Crystal  Symmetry  Functional  Remark  Result
B₃N₂Sb  P3m1  MACE-MPA-0 (machine-learned potential)  -  volume of the conventional unit cell (Z = 1) 60.94 Å³
CaH₄Pt  Immm  DFT (r2SCAN)  -  volume of the conventional unit cell (Z = 2) 129.7 Å³
Fe₂Ta  Fd3̄m  revPBE  doubtful  volume of the conventional unit cell (24 atoms) 322.1 Å³; volume per atom 13.42 Å³
paramontroseite O₂V  -  r2SCAN+U  -  volume of the conventional unit cell (12 atoms) 128.9 Å³